Simulation summary

formula, space group, method, cell volume per atom [Å³ per atom]
NbHf₂Si, P4/mmm, HISS, 18.6